First-principles data

PBEsol gives tetragonal AuIn3P2Te2 (P-4m2) a conventional cell volume (8 atoms) of 230.0 Å³.
r2SCAN+U+rVV10 gives triclinic Co(SO4)F (P-1) a cell volume of 162.4 Å³ and a number of formula units Z of 2.
r2SCAN gives orthorhombic Rb2TaNbO6 (Imm2) a volume of the conventional unit cell of 270.8 Å³, a number of formula units Z of 2 and a volume per atom of 13.54 Å³.
SevenNet-0 (machine-learned potential) predicts that monoclinic PbCdSSe (C2/m) has a volume of the conventional unit cell (16 atoms) of 406.0 Å³ and a volume per atom of 25.38 Å³.
r2SCAN gives tetragonal Ta5Hf4Ni (P4/mmm) a unit cell volume of 189.0 Å³, a number of atoms in the cell of 10 and a volume per atom of 18.90 Å³.
r2SCAN predicts that tetragonal LaPtIn6 (P4/mmm) has a unit cell volume of 201.6 Å³ and a number of atoms in the cell of 8.
SevenNet-0 (machine-learned potential) predicts that monoclinic Sc2CoSiGe (C2/m) has a conventional cell volume (20 atoms) of 331.8 Å³.
LDA predicts that orthorhombic Al3Ni2 (Immm) has a unit cell volume (Z = 2) of 124.8 Å³ and a volume per atom of 12.48 Å³.